Calculated properties

With the Wannier-Mott model (on r²SCAN's masses and permittivity), we obtain for the Rb-Au compound RbAu (space group No. 221) (remark: by the Wannier-Mott model) a theoretical exciton binding energy included in the optical gap of 0.05 eV. With the Wannier-Mott model (on r²SCAN's masses and permittivity), we obtain for FeSi-type RuSi (remark: by the Wannier-Mott model) a theoretical exciton binding energy included in the optical gap of 0.01 eV.